Computed values

According to PBEsol+DMFT, TiPd2 [Fmmm] has a Sommerfeld parameter γ of 5.187 mJ/(mol K²).